Simulation summary

Sc2KOTe2 (#123)
functional: DFT-PBEsol
volume of the conventional unit cell: 148.6 Å³
number of atoms in the cell: 6
volume per atom: 24.76 Å³

YRhSi (P21/c)
functional: DFT-r2SCAN
unit-cell volume: 222.5 Å³
number of atoms in the cell: 12
volume per atom: 18.54 Å³

V2Pd3 (Cmcm)
functional: DFT-r2SCAN
unit-cell volume: 282.6 Å³
number of formula units Z: 4

Sc4C2TeSe (#160)
functional: DFT-PBEsol
unit-cell volume (hexagonal axes): 1041 Å³
number of atoms in the cell: 48

Ta4Li3NaO12 (#204)
functional: DFT-PBEsol
volume of the conventional unit cell: 432.2 Å³
number of formula units Z: 2
volume per atom: 10.80 Å³

NbTaC (#157)
functional: DFT-PBEsol
conventional cell volume (9 atoms): 123.0 Å³
volume per atom: 13.67 Å³

TaZn2N3 (#36)
functional: DFT-r2SCAN
conventional cell volume: 301.9 Å³
number of atoms in the cell: 24
volume per atom: 12.58 Å³

Sn5Te6 (C2/m)
functional: DFT-r2SCAN
unit-cell volume (Z = 2): 725.6 Å³
volume per atom: 32.98 Å³

NaPb (P4/mmm)
functional: MACE-MPA-0 (machine-learned potential)
cell volume (2 atoms): 58.39 Å³
volume per atom: 29.20 Å³

TlLaSeTe (#187)
functional: DFT-PBEsol
unit cell volume: 267.0 Å³
number of formula units Z: 2
volume per atom: 33.38 Å³

NaIrS2 (P-3m1)
functional: DFT-r2SCAN
unit cell volume (Z = 1): 71.79 Å³

Ir2NiGe6 (#71)
functional: DFT-r2SCAN
unit cell volume: 298.1 Å³
number of atoms in the cell: 18

Zn2MgSeTe2 (#44)
functional: DFT-r2SCAN
unit cell volume: 336.0 Å³
number of formula units Z: 2

ThPt2 (I4/mmm)
functional: r2SCAN+rVV10
unit cell volume (Z = 4): 249.5 Å³

SnPdTi6 (#200)
functional: rVV10
cell volume V (Z = 1): 137.8 Å³

Al8P4As3Sb (P3m1)
functional: DFT-HSE06
cell volume V: 357.6 Å³
number of formula units Z: 1

BaSiN2 (#92)
functional: DFT-r2SCAN
unit cell volume: 234.6 Å³
number of formula units Z: 4

HeY2Si2O7 (C2)
functional: DFT-r2SCAN
volume of the unit cell: 291.6 Å³
number of formula units Z: 2

TbBS3 (#33)
functional: DFT-r2SCAN
cell volume (Z = 4): 385.6 Å³

C20H28F2O4 (P21/c)
functional: r2SCAN+D3(BJ)
unit cell volume (108 atoms): 900.9 Å³
volume per atom: 8.341 Å³

Pd11La28As (#8)
functional: DFT-r2SCAN
volume of the unit cell: 2477 Å³
number of atoms in the cell: 80

AlAgTe2 (#38)
functional: MACE-MPA-0 (machine-learned potential)
volume of the conventional unit cell (32 atoms): 1029 Å³

TiSi5C5Sn (#6)
functional: DFT-PBEsol
cell volume V: 161.9 Å³
number of formula units Z: 1
volume per atom: 13.49 Å³

Ga5NiTaTi (#123)
functional: HSE12
remark: doubtful
cell volume V (Z = 1): 121.5 Å³